{"formula": "ZrScPd4Zn6", "sg": "I4mm", "xc": "HSE06", "unit cell volume (24 atoms) [Å³]": 379.8}
{"formula": "Li2NbO6Ta", "sg": "R3, no. 146", "xc": "SevenNet-l3i5 (machine-learned potential)", "unit cell volume (hexagonal axes, 30 atoms) [Å³]": 330.4, "volume per atom [Å³]": 11.01}